DFT results

r2SCAN predicts that Re3U5C8 in P4/mbm has a DOS at E_F of 0.60 per eV per atom.
r2SCAN gives CuCo2La3 in P21/c a DOS at E_F of 0.63 per eV per atom.
r2SCAN predicts that AlPd5Mg4 in P4/mmm has a DOS at E_F of 0.31 per eV per atom.
r2SCAN gives FeTi6Ge2 in P-62m a DOS at E_F of 0.77 per eV per atom.
r2SCAN predicts that Yb5Ge4 in Pnma has a DOS at E_F of 2.23 per eV per atom.
r2SCAN gives Ga4Mg7Ba3 in C2/m a DOS at E_F of 0.53 per eV per atom.
r2SCAN gives InRh2Si2 in I4/mmm a DOS at E_F of 0.26 per eV per atom.
r2SCAN gives Ga5Zn3Ba4 in P-6m2 a DOS at E_F of 0.53 per eV per atom.